Computed values

Q: What does r2SCAN give for TaHfSr2O6 [Fm-3m, No. 225]?
A: The density of states at the Fermi level with spin-orbit coupling is 0.20 per eV per atom.

Q: What does r2SCAN+rVV10 give for AuCa3Sb2 [Pnma, No. 62]?
A: The density of states at the Fermi level with spin-orbit coupling is 0.30 per eV per atom.

Q: What does r2SCAN give for BiMnMg14 [Amm2, No. 38]?
A: The density of states at the Fermi level with spin-orbit coupling is 0.37 per eV per atom.

Q: What does r2SCAN+rVV10 give for Y5Sb2Te2 [Cmce, No. 64]?
A: The density of states at the Fermi level with spin-orbit coupling is 0.69 per eV per atom.

Task: estimate the r2SCAN+rVV10 result for Ag2PoSe3 [C2/c, No. 15].
Answer: density of states at the Fermi level with spin-orbit coupling 0.18 per eV per atom

Task: estimate the r2SCAN result for Y5IrIn4 [P4/mmm].
Answer: density of states at the Fermi level with spin-orbit coupling 0.46 per eV per atom

Q: What does r2SCAN give for Pt3RuLa2Ge4 [P-4m2, No. 115]?
A: The density of states at the Fermi level with spin-orbit coupling is 0.36 per eV per atom.

Q: What does r2SCAN give for Ga4Pt3TiLa2 [P-4m2, No. 115]?
A: The density of states at the Fermi level with spin-orbit coupling is 0.60 per eV per atom.

Q: What does r2SCAN give for ZnInGaSn [F-43m]?
A: The density of states at the Fermi level with spin-orbit coupling is 0.42 per eV per atom.

Task: estimate the r2SCAN result for Ga2Ir2La [P4/nmm, No. 129].
Answer: density of states at the Fermi level with spin-orbit coupling 0.43 per eV per atom

Q: What does r2SCAN give for Pt2YGe3 [C2/m, No. 12]?
A: The density of states at the Fermi level with spin-orbit coupling is 0.26 per eV per atom.

Q: What does r2SCAN give for Au7Pt2 [P-62m, No. 189]?
A: The density of states at the Fermi level with spin-orbit coupling is 0.40 per eV per atom.

Task: estimate the r2SCAN+rVV10 result for Cd4NaSbP2 [R-3m, No. 166].
Answer: density of states at the Fermi level with spin-orbit coupling 0.014 per eV per atom

Q: What does r2SCAN give for ZrPa2Li3Se6 [C2/m, No. 12]?
A: The density of states at the Fermi level with spin-orbit coupling is 0.46 per eV per atom.

Task: estimate the r2SCAN result for GaIrLa3 [C2/m, No. 12].
Answer: density of states at the Fermi level with spin-orbit coupling 0.95 per eV per atom

Task: estimate the r2SCAN result for Ir9W2Ti [P4/mmm, No. 123].
Answer: density of states at the Fermi level with spin-orbit coupling 0.38 per eV per atom and cohesive energy with SOC 6.94 eV/atom

Q: What does r2SCAN give for Ca2Rh2Sb [C2/c]?
A: The density of states at the Fermi level with spin-orbit coupling is 0.26 per eV per atom.

Task: estimate the r2SCAN+rVV10 result for SnZr4Se8 [R-3m, No. 166].
Answer: density of states at the Fermi level with spin-orbit coupling 0.39 per eV per atom

Q: What does r2SCAN give for La5Co2Te [I4/mcm]?
A: The density of states at the Fermi level with spin-orbit coupling is 0.82 per eV per atom.

Task: estimate the r2SCAN+rVV10 result for BiCuBaSb [P4/nmm, No. 129].
Answer: density of states at the Fermi level with spin-orbit coupling 0.50 per eV per atom

Q: What does r2SCAN give for Bi2PdTi6 [P-62m, No. 189]?
A: The density of states at the Fermi level with spin-orbit coupling is 0.65 per eV per atom.

Task: estimate the r2SCAN result for AlNiAu2 [P4/mmm, No. 123].
Answer: density of states at the Fermi level with spin-orbit coupling 0.46 per eV per atom

Task: estimate the r2SCAN result for AuCu3-type Sn3Y.
Answer: density of states at the Fermi level with spin-orbit coupling 0.61 per eV per atom

Task: estimate the r2SCAN result for Au4LaBa3 [Pm, No. 6].
Answer: density of states at the Fermi level with spin-orbit coupling 0.72 per eV per atom